Computed values

r2SCAN+rVV10 with HSE06 band edges gives a F substitutional on Te (F(Te)) in NiAs-type MgTe (in the growth that favours it most) a formation energy with the Fermi level at midgap of 0.86 eV.
r2SCAN meta-GGA predicts that Cu1 Ir2 Mg5 (Pbam) has a DOS at the Fermi level (SOC included) of 0.36 per eV per atom and a binding energy per atom relative to free atoms (SOC included) of 3.36 eV per atom.
HSE06+SOC gives n-type carriers in Se2 Sr3 Te1 (Immm) a maximum power factor per unit relaxation time (PF/τ) at 300 K of 10 ×10¹⁰ W/(m K² s), a maximum power factor per unit relaxation time (PF/τ) at 600 K of 27 ×10¹⁰ W/(m K² s) and a maximum power factor per unit relaxation time (PF/τ) at 900 K of 46 ×10¹⁰ W/(m K² s).
HSE06 hybrid DFT predicts that Mn(H2PO4)2·4H2O (P-1) has a calculated direct band gap of 5.49 eV.
r2SCAN with HSE06 band edges predicts that an O vacancy (V(O)) in huntite-type NdGa3(BO3)4 (site 18f at 0.03 0.22 0.19) has a free-to-bound emission linewidth at 300 K (hole capture in charge state -2) of 0.90 eV.
r2SCAN with HSE06 band edges gives a Cl substitutional on O (Cl(O)) in In1 La3 O6 (Cmc21) (site 4a at 0 0.47 0.73) a no. of unpaired electrons for defect charge +1 of 0.00, a no. of unpaired electrons for defect charge 0 of 1 and a no. of unpaired electrons for defect charge -1 of 0.00.
r2SCAN meta-GGA predicts that the (110) surface of Co1 Ni2 V3 (P4/mmm) (7.1 Å film) has a D(E) averaged from about 0.2 eV below to about 0.2 eV above EF of 1.300 states/eV per atom.
r2SCAN+rVV10 shifted to the HSE06 gap predicts that Cd2 S4 Sn1 (I-4) has a n∞ of 2.38, an ε_inf of 5.65, a refractive index at 589 nm of 2.55, a long-wavelength refractive-index anisotropy of 0.017, a refractive-index anisotropy at 589 nm of 0.016 and a photon energy hν at the 1 per micron onset of direct absorption of 2.43 eV.
r2SCAN meta-GGA gives Mg2Cd2SSe3 (P3m1) (-1% biaxial strain in the (11-20) plane) a strain energy per atom of 1.172 meV atom⁻¹ and an average of the two in-plane principal stresses (tension taken as positive) of -0.697 GPa.
rVV10 predicts that C1 N1 V1 Zr1 (R3m) has a volume per atom of 10.9 Å³/atom.
r2SCAN with the coupling to phonons gives Cu1 Ga3 (Immm) a r2SCAN Sommerfeld coefficient of 4.73 mJ/(mol K²).
r2SCAN meta-GGA gives Nb1 Ti1 V1 Zn1 (P4mm) a mean atoms-in-molecules (AIM) charge on Ti of 0.96 e, a mean atoms-in-molecules (AIM) charge on Nb of 0.03 e, a mean atoms-in-molecules (AIM) charge on V of -0.05 e and a mean atoms-in-molecules (AIM) charge on Zn of -0.95 e.
r2SCAN meta-GGA gives MnFe3Al4 (P4/mmm) (remark: metallic, and in good metals electrons carry most of the heat) a Pugh's ratio B/G of 1.82, a longitudinal sound velocity of 6.55 km s⁻¹, a transverse elastic wave velocity vt of 3.69 km s⁻¹, an average sound velocity of 4.10 km s⁻¹, a T_Debye of 519 K and a theoretical minimum κL of 1.4 W m-1 K-1.
r2SCAN meta-GGA gives Ge2 Zn2 Zr1 (Cmcm) a root-mean-square Fermi velocity of 0.54 ×10⁶ m/s, a logarithmic moment ωln of the Eliashberg function of 15 meV, a root-mean-square phonon energy ħω_2 weighted by electron–phonon coupling of 18 meV, an Eliashberg function moment 2∫ω α²F(ω) dω of 150 meV², a median phonon energy weighted by α²F(ω)/ω of 17 meV and a ħω_max of 29 meV.
r2SCAN+rVV10 gives cubic strontium oxide (100) on top of chalcopyrite CuBS2(101) an ideal work of separation of 0.943 J m-2, a shortest interatomic distance across the interface of 1.91 Å and an interface dipole potential of -1.99 eV.
r2SCAN meta-GGA gives Ca4 N8 Pu3 Zr1 (R-3m) a mean atoms-in-molecules (AIM) basin volume for Ca of 12.2 Å3, a mean atoms-in-molecules (AIM) basin volume for Pu of 16.6 Å3, a mean atoms-in-molecules (AIM) basin volume for Zr of 11.6 Å3 and a mean atoms-in-molecules (AIM) basin volume for N of 15.5 Å3.